Computed values

1. orthorhombic CuAu (#51): EAM (force field) lowest optical phonon at the zone centre (negative if imaginary) 59.13 cm⁻¹
2. triclinic C$_{14}$H$_{21}$N$_{3}$OS (#2): r²SCAN+rVV10 volume 9.0 Å³/atom
3. Mo2Rh5Pt2 (C2/m): r2SCAN states at Fermi level with spin-orbit coupling 0.83 per eV per atom
4. TlAg2RhF8 (P2/m): r²SCAN shifted to the HSE06 gap calculated onset above band gap 0.42 eV, onset of direct absorption at 10 per μm 2.76 eV, direct absorption at 589 nm 0.98 per μm, efficiency of an ideal solar cell 0.5 μm thick by direct absorption 17.5 %
5. rhombohedral Ta$_{5}$Nb$_{2}$Ni$_{6}$ (#166): r2SCAN absorption of a small sphere in water (400 to 700 nm) 12 μm²/μm³, absorption of a small sphere in water (700 to 1350 nm) 3.9 μm²/μm³
6. triclinic (C$_{4}$H$_{4}$N$_{2}$)(C$_{2}$I$_{2}$) (#2): r²SCAN+rVV10 calculated band gap 2.49 eV
7. hexagonal Hf$_{4}$AlPC$_{2}$ (#187), in the unit cell of Hf$_{4}$InPC$_{2}$: HSE06 density of states within about 0.2 eV of the Fermi level 0.319 states/eV per atom
8. cubic AgMn$_{4}$S$_{8}$ (#216): r2SCAN net magnetic moment 1.00 μB/atom